Computed values

formula & symmetry & theory & result \\
\hline
Na$_2$ZnSnSe$_2$S$_2$ & C2 & r2SCAN & volume of the conventional unit cell (16 atoms) 424.7 Å³ \\
BaLaCuO$_2$(BO$_3$) & P4bm & r2SCAN & volume of the conventional unit cell (18 atoms) 233.5 Å³ \\
TiCl2 & P63/mmc & HSE06+D3 & volume of the conventional unit cell (6 atoms) 118.1 Å³ \\
rubidium hexachlorotellurate & I4/m & HSE06 & volume of the conventional unit cell 576.6 Å³; number of formula units Z 2; volume per atom 32.03 Å³ \\
Au$_3$NbSe$_3$Te & R3m & LDA & volume of the conventional unit cell (hexagonal axes) 634.9 Å³; number of atoms in the cell 24; volume per atom 26.45 Å³ \\
BaGe2Sb2 & C2/m & PBEsol & volume of the conventional unit cell 290.9 Å³; number of formula units Z 2; volume per atom 29.09 Å³ \\
Ag$_3$SbS$_4$ & I$\bar{4}$2m & r2SCAN & volume of the conventional unit cell (Z = 2) 388.0 Å³ \\
ZrCoGe & Pnma & MACE-MPA-0 (machine-learned potential) & volume of the conventional unit cell (12 atoms) 187.9 Å³; volume per atom 15.66 Å³ \\
La$_2$SbO$_2$ & I4/mmm & HSE06 & volume of the conventional unit cell 229.2 Å³; number of atoms in the cell 10 \\
TlAsO$_2$ & Pbcm & r2SCAN+rVV10 & volume of the conventional unit cell 297.1 Å³; number of atoms in the cell 16 \\
MgCuAl2 & Cmcm & r2SCAN & volume of the conventional unit cell (16 atoms) 259.4 Å³ \\
Na2PbPuCl8 & P2/m & r2SCAN+rVV10 & volume of the conventional unit cell (Z = 1) 338.6 Å³ \\
Zn$_3$HgSn$_8$ & Pm$\bar{3}$m & MACE-MPA-0 (machine-learned potential) & volume of the conventional unit cell 321.3 Å³; number of atoms in the cell 12 \\
potassium tantalate & Pm$\bar{3}$m & r2SCAN+D3(BJ) & volume of the conventional unit cell (Z = 1) 63.09 Å³; volume per atom 12.62 Å³ \\
strontium titanate & R3m & PBEsol & volume of the conventional unit cell (hexagonal axes) 178.0 Å³; number of formula units Z 3 \\
cubic antiperovskite Ca$_3$NSb & - & r2SCAN & volume of the conventional unit cell (Z = 1) 114.7 Å³ \\
Sr5Np5O19 & P1 & r2SCAN+U & volume of the conventional unit cell 421.4 Å³; number of atoms in the cell 29 \\
CuC$_4$N$_2$H$_4$Cl$_2$ & C2/m & r2SCAN+D3(BJ)-ATM & volume of the conventional unit cell (26 atoms) 296.3 Å³; volume per atom 11.40 Å³ \\
RuGe & Pm-3m & LDA & volume of the conventional unit cell 26.40 Å³; number of formula units Z 1 \\
In$_2$NP & P3m1 & MACE-MPA-0 (machine-learned potential) & volume of the conventional unit cell 82.42 Å³; number of atoms in the cell 4; volume per atom 20.61 Å³ \\
In$_3$BiTe$_4$ & I4/mmm & PBEsol & volume of the conventional unit cell (Z = 2) 488.8 Å³ \\
NbW$_5$Mo & Fmm2 & PET-MAD-S 1.6 (machine-learned potential) & volume of the conventional unit cell (28 atoms) 453.8 Å³; volume per atom 16.21 Å³ \\
SnGe2Si9 & Cm & r2SCAN & volume of the conventional unit cell 518.3 Å³; number of atoms in the cell 24 \\
Cs$_2$LiSb & F$\bar{4}$3m & optB88-vdW & volume of the conventional unit cell 613.3 Å³; number of atoms in the cell 16; volume per atom 38.33 Å³ \\